{"compound": "MgZnBe4N4", "space_group": "C2/m", "method": "DFT-r2SCAN", "volume of the unit cell (20 atoms) [Å³]": 152.4}
{"compound": "tetragonal LaCu9Zn2", "space_group": "I4_1/amd, No. 141", "method": "DFT-r2SCAN", "volume of the unit cell (Z = 4) [Å³]": 669.6}
{"compound": "cubic K3BiTe3", "space_group": "P2_13, No. 198", "method": "r²SCAN+rVV10", "volume of the unit cell (28 atoms) [Å³]": 1088}
{"compound": "orthorhombic W3MoO12", "space_group": "Pmmm, No. 47", "method": "DFT-PBEsol", "volume of the unit cell [Å³]": 217.7, "number of formula units Z": 1}
{"compound": "cubic SbNa3", "space_group": "Fm-3m, No. 225", "method": "DFT-r2SCAN", "volume of the unit cell [Å³]": 412.0, "number of formula units Z": 4}
{"compound": "tetragonal Ti4MoN4", "space_group": "I4/m, No. 87", "method": "DFT-PBEsol", "volume of the unit cell (18 atoms) [Å³]": 183.5}
{"compound": "monoclinic ordered CuGaSe0.5Te1.5", "space_group": "C2, No. 5", "method": "r²SCAN+SOC", "volume of the unit cell (16 atoms) [Å³]": 414.5, "volume per atom [Å³]": 25.90}
{"compound": "monoclinic TaWSSe3", "space_group": "Pm, No. 6", "method": "PBE+D3(BJ)", "volume of the unit cell [Å³]": 240.2, "number of formula units Z": 2}